Crystal & Symmetry & Functional & Result \\
\hline
MoTa2V3C3 & P3m1 & optPBE-vdW & conventional cell volume (9 atoms) 111.1 Å³ \\
trigonal SrGe2 & - & r2SCAN+rVV10 & conventional cell volume 75.00 Å³; number of atoms in the cell 3 \\
NiNbSi & F-43m & AM05 & conventional cell volume 176.8 Å³; number of formula units Z 4; volume per atom 14.74 Å³ \\
Ta3CN2 & Amm2 & PET-MAD-S 1.6 (machine-learned potential) & conventional cell volume (Z = 4) 280.6 Å³; volume per atom 11.69 Å³ \\
HfSiC2 & P-4m2 & r²SCAN & conventional cell volume (Z = 1) 52.25 Å³ \\
WSnO5 & I4mm & MACE-MPA-0 (machine-learned potential) & conventional cell volume (14 atoms) 271.3 Å³ \\
NiLa2SiN & P21/m & r²SCAN & conventional cell volume 206.0 Å³; number of atoms in the cell 10 \\
TaNb2W3 & P4/mmm & r²SCAN & conventional cell volume (Z = 1) 100.7 Å³ \\
Na5SbO5 & C2/m & r²SCAN & conventional cell volume (Z = 2) 283.8 Å³; volume per atom 12.90 Å³ \\
PbZnSnSe4 & I-4 & PBEsol & conventional cell volume (14 atoms) 425.3 Å³ \\
K4SiCN4 & C2/m & mBEEF & conventional cell volume 413.1 Å³; number of atoms in the cell 20 \\
LiNi2P2 & I4/mmm & PBE & conventional cell volume 130.9 Å³; number of formula units Z 2 \\
Zn4Ca3BaGe4 & C2/m & PBEsol & conventional cell volume 538.9 Å³; number of formula units Z 2 \\
Co4PtAl5 & P4/mmm & SevenNet-l3i5 (machine-learned potential) & conventional cell volume 121.9 Å³; number of atoms in the cell 10 \\
NbTiO4 & I-4m2 & PBE & conventional cell volume (Z = 2) 151.2 Å³ \\
ZnSnSe2 & P63mc & rVV10 & conventional cell volume (8 atoms) 222.1 Å³; volume per atom 27.76 Å³ \\
Mo2B9P13 & R3m & r²SCAN & conventional cell volume (hexagonal axes) 921.6 Å³; number of atoms in the cell 72 \\
InSb2Se4Br & C2/m & r2SCAN+rVV10 & conventional cell volume (Z = 4) 886.7 Å³ \\
CrP4 & C2/c & r²SCAN & conventional cell volume 311.8 Å³; number of atoms in the cell 20; volume per atom 15.59 Å³ \\
Cu3Ni3Co & R3m & PBEsol & conventional cell volume (hexagonal axes, Z = 3) 226.0 Å³; volume per atom 10.76 Å³ \\
POI3 & Pmn21 & r2SCAN+D3(BJ) & conventional cell volume (Z = 2) 377.0 Å³ \\
ZnRu2W & P4/mmm & PET-OMat-S (machine-learned potential) & conventional cell volume 57.79 Å³; number of atoms in the cell 4 \\
Au2KRbS2 & Amm2 & LDA & conventional cell volume 312.4 Å³; number of formula units Z 2; volume per atom 26.03 Å³ \\
Cd2ZnSe3 & Imm2 & r2SCAN+rVV10 & conventional cell volume (Z = 2) 314.9 Å³; volume per atom 26.24 Å³ \\
CBr2Se4 & Pna21 & rVV10 & conventional cell volume (28 atoms) 755.5 Å³ \\
Al3ZnHf3Si2 & P-62m & LDA & conventional cell volume (9 atoms) 142.4 Å³ \\
YLuSi2O7 & C2 & PBEsol & conventional cell volume 280.5 Å³; number of atoms in the cell 22 \\
IrSn2TlS6 & P63/mcm & r²SCAN & conventional cell volume 551.6 Å³; number of atoms in the cell 20 \\
ordered Hf0.5Ti0.5O2 & P-4m2 & r²SCAN & conventional cell volume (6 atoms) 62.80 Å³ \\
Ti2CN & P4/mmm & GFN1-xTB (tight binding) & conventional cell volume (Z = 1) 38.06 Å³; volume per atom 9.514 Å³ \\
La2PNSe4 & P21 & r2SCAN+rVV10 & conventional cell volume 395.0 Å³; number of formula units Z 2 \\
K2Ge2O5 & Cc & r2SCAN+rVV10 & conventional cell volume 1237 Å³; number of atoms in the cell 72 \\